First-principles data

At the r2SCAN meta-GGA level, Ta4AuSiC2 (space group P-6m2) shows an enthalpy of formation of -0.52 eV/atom.
According to r²SCAN with HSE06 band edges, Ho on In's site in Ba2InSbO6 (space group Fm-3m) (in the growth that favours it most) has a midgap formation energy of 0.03 eV.
At the r²SCAN + SOC level, BaNi2 (space group P21/m) shows a magnetocrystalline anisotropy constant of 0.31 MJ/m³, a magnetocrystalline energy of 0.079 meV per magnetic atom and a magnetization due to electron spin of 0.16 T.
According to r2SCAN meta-GGA, Ba3LaRu2O9 (space group P63/mmc) has a net magnetization of 0.00 μ_B/atom.
At the r2SCAN meta-GGA level, La2MoO6 (space group I-42m) (remark: without LO-TO splitting) shows a highest-frequency Γ mode without LO–TO splitting of 954 cm-1.
At the r²SCAN+rVV10 level, C12H7ClFN3 (space group P-1) shows an electric field gradient Vzz at Cl of 35.7 ×10²¹ V/m², a quadrupole asymmetry parameter for chlorine of 0.14, a Cl quadrupolar coupling constant CQ (absolute value) of 70.6 MHz, a highest-frequency Cl NQR line of 35.4 MHz, an electric field gradient Vzz at F of 27.1 ×10²¹ V/m² and a quadrupole asymmetry parameter for fluorine of 0.19.
According to r²SCAN+rVV10, Cs4GeSiS6 (space group Cm) has a volume per atom of 32.9 Å^3/atom.
According to r²SCAN+rVV10, Y8NTe4Se3 (space group R-3m) has a 5p orbital population per Te atom (occupied states) of 4.6, a normalized first moment of the occupied Te 5p projected density of states about EF of -4.03 eV, a 4p orbital population per Se atom (occupied states) of 4.5 and a normalized first moment of the occupied Se 4p projected density of states about EF of -5.28 eV.
According to r2SCAN meta-GGA, a KNH2SO3(100) slab (space group Pbcm) (terminated by K over N) has an E − E_VBM of occupied surface states of 0.25 eV and an isotropic surface stress f (tensile positive) of -0.1 N/m.
At the r2SCAN meta-GGA level, TaCo3 (space group I4/mmm) shows a real part of the dielectric function at 633 nm of 14 and an ε″(633 nm) of 32.
According to HSE06+BSE, NaScAg2Cl6 (space group R3) (at 6 GPa) has a binding energy Eb of the lowest-energy direct exciton of 1.116 eV, a lowest bright exciton energy of 3.532 eV and a n at 589 nm including e–h interaction of 2.038.
According to r²SCAN with HSE06 band edges, interstitial O in Mg5CdO6 (space group C2/m) (remark: further charges may be stable) has a luminescence band width at room temperature for capture of a hole by the defect with charge -1 of 0.90 eV.
According to r2SCAN meta-GGA, EuGaGe (space group P63/mmc) has a CIE L* of 74, a color coordinate a* of -2, a CIE 1976 b* coordinate of 3 and a C* of 3.
At the r2SCAN meta-GGA level, a neutral Si vacancy in Ag2CdSiSeS3 (space group Cm) (Si-rich) shows a formation energy without structural relaxation of 6.34 eV and a change in total magnetic moment of 0.0 Bohr magnetons.
At the PET-OMAD-S (machine-learned potential) level, In4As3Sb (space group R3m) (-1.5% biaxial strain in the (0001) plane) shows a frequency of the lowest Γ-point optical mode (negative values denote imaginary frequencies) of 29.41 cm-1.
At the r²SCAN+rVV10 level, amorphous Ta84W16 oxide (remark: a learned potential made the glass; this method failed its lab check; its conductivities tend to be low) shows a harmonic (Allen-Feldman) thermal conductivity at 100 K of 0.332 W/(m·K), a harmonic (Allen-Feldman) thermal conductivity at 150 K of 0.437 W/(m·K), a harmonic (Allen-Feldman) thermal conductivity at 200 K of 0.510 W/(m·K), a harmonic (Allen-Feldman) thermal conductivity at 250 K of 0.563 W/(m·K), a harmonic (Allen-Feldman) thermal conductivity at 400 K of 0.654 W/(m·K) and a harmonic (Allen-Feldman) thermal conductivity at 500 K of 0.685 W/(m·K).